{"formula": "Mg2Cu3", "sg": "Cmce", "xc": "DFT-r2SCAN", "absorption cross section per unit volume of a small sphere in water from 400 to 700 nm [μm²/μm³]": 21, "absorption cross section per unit volume of a small sphere in water from 700 to 1350 nm [μm²/μm³]": 1.8}
{"formula": "Ca2Zn7", "sg": "R-3m, rhombohedral", "xc": "DFT-r2SCAN", "absorption cross section per unit volume of a small sphere in water from 400 to 700 nm [μm²/μm³]": 17, "absorption cross section per unit volume of a small sphere in water from 700 to 1350 nm [μm²/μm³]": 3.8}
{"formula": "Sc5Zr3N8", "sg": "R-3m, rhombohedral", "xc": "DFT-r2SCAN", "absorption cross section per unit volume of a small sphere in water from 400 to 700 nm [μm²/μm³]": 24, "absorption cross section per unit volume of a small sphere in water from 700 to 1350 nm [μm²/μm³]": 18}
{"formula": "W3B2", "sg": "Immm, orthorhombic", "xc": "DFT-r2SCAN", "absorption cross section per unit volume of a small sphere in water from 400 to 700 nm [μm²/μm³]": 13, "absorption cross section per unit volume of a small sphere in water from 700 to 1350 nm [μm²/μm³]": 3.8}
{"formula": "Ti2Ir3Ga2", "sg": "R-3m, rhombohedral", "xc": "DFT-r2SCAN", "absorption cross section per unit volume of a small sphere in water from 400 to 700 nm [μm²/μm³]": 8.2, "absorption cross section per unit volume of a small sphere in water from 700 to 1350 nm [μm²/μm³]": 4.2}
{"formula": "SrRu2Si2", "sg": "I4/mmm, tetragonal", "xc": "DFT-r2SCAN", "absorption cross section per unit volume of a small sphere in water from 400 to 700 nm [μm²/μm³]": 18, "absorption cross section per unit volume of a small sphere in water from 700 to 1350 nm [μm²/μm³]": 7.6}
{"formula": "Mg3Rh2IrIn3", "sg": "P-62m", "xc": "DFT-r2SCAN", "absorption cross section per unit volume of a small sphere in water from 400 to 700 nm [μm²/μm³]": 19, "absorption cross section per unit volume of a small sphere in water from 700 to 1350 nm [μm²/μm³]": 6.1}
{"formula": "ZnAl4", "sg": "I4/m, tetragonal", "xc": "DFT-r2SCAN", "absorption cross section per unit volume of a small sphere in water from 400 to 700 nm [μm²/μm³]": 3.3, "absorption cross section per unit volume of a small sphere in water from 700 to 1350 nm [μm²/μm³]": 1.1}